Calculations on Rb2ScGaF6 in Fm-3m, #225 with r2SCAN+rVV10 yield a theoretical density of 3.77 g cm⁻³ and a crystal binding energy relative to isolated atoms of 4.69 eV/atom. With r2SCAN+rVV10, we obtain for Ca2HgN in P-3m1 a computed bandgap energy of 0.00 eV. With DFT (r2SCAN), we obtain for LuAg2 in I4/mmm a theoretical density of 10.78 g cm⁻³, an E_compound − E_competing phases of -53 meV per atom, a crystal binding energy relative to isolated atoms of 3.67 eV/atom and a Fermi-level density of states of 0.32 per eV per atom. With r2SCAN, from the optical spectrum, we obtain for MgZnGa in Pnma, #62 a free-carrier plasma energy of 5.62 eV.